DFT-r2SCAN run on wurtzite zinc telluride, at 1 GPa finished: relative volume change = -1.901 %
DFT-r2SCAN run on Ge2Si3C2 (R3m), at 6 GPa finished: relative volume change = -4.571 %